{"formula": "Ti4ON3", "sg": "Pm-3m", "xc": "r²SCAN", "free-carrier plasma frequency [eV]": 7.7, "⟨v_F²⟩^(1/2) [×10⁶ m/s]": 0.67, "Allen–Dynes logarithmically averaged phonon energy [meV]": 25, "λ-weighted rms phonon frequency √⟨ω²⟩ [meV]": 32, "λ⟨ω²⟩ [meV²]": 1300, "phonon energy at which the cumulative electron-phonon coupling λ(ω) reaches half its total [meV]": 22}
{"formula": "Pd4PtAu3", "sg": "I4/mmm", "xc": "r²SCAN", "magnetization [T]": 0.11, "electron spin polarisation at εF [%]": -29}
{"formula": "alpha-cristobalite silicon dioxide", "sg": "P41212", "case": "under +4.5% shear between [001] and [100]", "xc": "PET-OMat-S+D3(BJ) (machine-learned potential)", "total energy per atom referenced to zero strain [meV atom⁻¹]": 5.968, "τ [GPa]": 3.065}
{"formula": "LaMg2VN4", "sg": "Pmn21", "xc": "r²SCAN", "avg. Bader vol. (La) [Å3]": 20.6, "avg. Bader vol. (Mg) [Å3]": 5.4, "avg. Bader vol. (V) [Å3]": 7.9, "avg. Bader vol. (N) [Å3]": 18.2}